Computed values

Calculations on Rb2CaH4 [I4/mmm] with r²SCAN yield a unit cell volume of 298.2 Å³ and a number of atoms in the cell of 14.
With r2SCAN+U, we obtain for GeO₄₈W₁₂Y₁₁ [P1, #1] a unit cell volume (72 atoms) of 932.4 Å³.
Calculations on In2O [Pn-3m] with PBE yield a unit cell volume (Z = 2) of 135.7 Å³.
With MACE-MPA-0 (machine-learned potential), we obtain for CuFe₂Se₄ [C2/m, #12] a unit cell volume (14 atoms) of 245.1 Å³.
Calculations on AuCu₇In [Imm2, #44] with PBEsol yield a unit cell volume (Z = 2) of 235.2 Å³.
With r²SCAN, we obtain for AgGaI₄ [P4̄2c, #112] a unit cell volume of 502.4 Å³ and a number of atoms in the cell of 12.
With LDA, we obtain for AlBiTi₂ [Pmma, #51] (remark: doubtful) a unit cell volume of 144.3 Å³ and a number of atoms in the cell of 8.
Calculations on O₁₄Si₄SrTa₂ [P2₁, #4] with r²SCAN yield a unit cell volume (Z = 2) of 596.4 Å³ and a volume per atom of 14.20 Å³.
Calculations on C₂Ge₇Si₅ [R3m, #160] with GFN1-xTB (tight binding) yield a unit cell volume (hexagonal axes) of 844.8 Å³, a number of formula units Z of 3 and a volume per atom of 20.11 Å³.
With PET-OMat-S (machine-learned potential), we obtain for Fe8Ni [I4/mmm] a unit cell volume of 207.7 Å³ and a number of formula units Z of 2.
Calculations on LuAu2 [I4/mmm] with SCAN yield a unit cell volume (6 atoms) of 115.7 Å³ and a volume per atom of 19.28 Å³.
With PBEsol, we obtain for Pd₃Sc₂V [P2/m, #10] a unit cell volume (Z = 1) of 98.37 Å³.